Calculated properties

When tetragonal Ag3 O4 V1 in I-42d, #122 is calculated with DFT (r2SCAN), the heat of formation is -1.19 eV per atom.